Calculated properties

We ran r2SCAN+U+rVV10 on orthorhombic FeBr2 (space group Pnma) and found that its unit cell volume (12 atoms) is 301.8 Å³.

When monoclinic SnPbSr2O6 (space group P21/c) is calculated with DFT (PBEsol), the cell volume is 279.2 Å³ and the number of atoms in the cell is 20.

We ran DFT (PBEsol) on rutile-type ZnF2 (remark: doubtful) and found that its conventional cell volume is 69.95 Å³, its number of atoms in the cell is 6 and its volume per atom is 11.66 Å³.

When NaBaAs (space group P63/mmc) is calculated with HSE06 hybrid DFT, the conventional cell volume is 181.8 Å³ and the number of atoms in the cell is 6.

When Ag4Cu2Ga (space group I4/mmm) is calculated with DFT (PBEsol), the unit-cell volume is 225.1 Å³ and the number of atoms in the cell is 14.

We ran r2SCAN+rVV10 on monoclinic HgBiO2Cl (space group P21/m) and found that its volume of the conventional unit cell (Z = 2) is 192.1 Å³.

When monoclinic Mg7Si4O16H2 (space group C2) is calculated with r2SCAN+D4, the cell volume is 534.8 Å³, the number of formula units Z is 2 and the volume per atom is 9.220 Å³.

We ran MACE-MPA-0 (machine-learned potential) on HfTi2SiO8 (space group C222) and found that its unit cell volume (Z = 2) is 276.9 Å³.

When A15 AuTi3 is calculated with DFT (PBEsol), the unit cell volume is 127.7 Å³ and the number of atoms in the cell is 8.

When monoclinic AmI2 (space group P21/c) is calculated with DFT (PBEsol) (remark: doubtful), the cell volume V is 444.4 Å³, the number of atoms in the cell is 12 and the volume per atom is 37.03 Å³.

We ran MACE-MPA-0 (machine-learned potential) on Sc2LuAl3O9 (space group Cmmm) and found that its unit-cell volume is 293.5 Å³ and its number of atoms in the cell is 30.

We ran HSE06 hybrid DFT on orthorhombic Ti8Pb7SiO32 (space group Fmm2) and found that its conventional cell volume (Z = 4) is 2229 Å³.

We ran HSE06 hybrid DFT on BaMg2PtAu (space group Fmm2) and found that its conventional cell volume is 484.2 Å³ and its number of formula units Z is 4.

When trigonal SnGe (space group P-3m1) is calculated with DFT (PBEsol), the volume of the conventional unit cell (4 atoms) is 114.4 Å³.

We ran WC on cubic GaPdZrLi (space group F-43m) and found that its unit cell volume (16 atoms) is 248.0 Å³ and its volume per atom is 15.50 Å³.

We ran optB88-vdW on rhombohedral In2Ag6Ca3Sr (space group R3m) and found that its unit-cell volume (hexagonal axes) is 845.2 Å³, its number of formula units Z is 3 and its volume per atom is 23.48 Å³.

When Ag2Ga3 (space group P-3m1) is calculated with DFT (PBEsol), the volume of the conventional unit cell is 91.44 Å³ and the number of atoms in the cell is 5.

When AlTaO4 (space group Cmc21) is calculated with CHGNet 0.3.0 (machine-learned potential) (remark: doubtful: it relaxed to a cell whose proportions differ from the given one's by over 8%), the unit-cell volume is 302.2 Å³ and the number of atoms in the cell is 24.

When tetragonal PtMg2H4 (space group I4/mmm) is calculated with r2SCANh, the unit cell volume (Z = 2) is 143.6 Å³.

When ZrHfO4 (space group Pmmn) is calculated with CHGNet 0.3.0 (machine-learned potential), the unit cell volume is 138.3 Å³ and the number of atoms in the cell is 12.

We ran DFT (PBEsol) on tetragonal In2GeS4 (space group I-4m2) and found that its volume of the conventional unit cell is 293.1 Å³ and its number of formula units Z is 2.

When cubic AgCsSiTe3 (space group P213) is calculated with r2SCAN+rVV10, the cell volume (Z = 12) is 2673 Å³.

We ran DFT (PBEsol) on InGa5NPAs4 (space group Pmm2) and found that its unit-cell volume (12 atoms) is 249.4 Å³ and its volume per atom is 20.79 Å³.

When orthorhombic AlLiK2P2 (space group Ibam) is calculated with r2SCAN meta-GGA, the volume of the unit cell is 551.8 Å³ and the number of atoms in the cell is 24.

When orthorhombic ZrHfC (space group Imma) is calculated with r2SCAN meta-GGA, the volume of the conventional unit cell is 406.8 Å³ and the number of atoms in the cell is 24.

We ran r2SCAN meta-GGA on NiCo4 (space group I4/m) and found that its unit cell volume (10 atoms) is 107.0 Å³.

When TiTa2NbO8 (space group Pmmm) is calculated with DFT (PBE), the volume of the conventional unit cell (Z = 1) is 141.3 Å³.

When monoclinic PdS2Cl6 (space group C2/m) is calculated with r2SCAN+rVV10, the cell volume (Z = 2) is 464.4 Å³.

When HfMo3C2N2 (space group C2/m) is calculated with HSE06 hybrid DFT, the unit cell volume (16 atoms) is 169.9 Å³ and the volume per atom is 10.62 Å³.

When rhombohedral Zn4HgTe5 (space group R3m) is calculated with HSE06 hybrid DFT, the cell volume V (hexagonal axes, 30 atoms) is 907.1 Å³.

We ran HSE06 hybrid DFT on orthorhombic AlSc5ZrAs2 (space group Amm2) and found that its unit-cell volume (18 atoms) is 375.1 Å³.

When ScAlTe3 (space group Cmc21) is calculated with r2SCAN meta-GGA, the unit cell volume (Z = 4) is 653.0 Å³.